ordered PtSn0.5Si0.5 [Pmmn] | DFT (r2SCAN) | unscreened plasma energy of free electrons 6.38 eV | least unscreened plasma energy over polarisations 5.10 eV | lowest plasmon 17.70 eV | plasmonic quality −ε1/ε2 at 633 nm 0.52 | sunlight absorbed by an opaque piece 34 % | daylight through a 10 nm film 29 %
Y2ScAg3 [P4/mmm] | DFT (r2SCAN) | unscreened plasma energy of free electrons 4.80 eV | least unscreened plasma energy over polarisations 4.39 eV | lowest plasmon 11.34 eV | plasmonic quality −ε1/ε2 at 633 nm 0.51 | sunlight absorbed by an opaque piece 39 % | daylight through a 10 nm film 52 %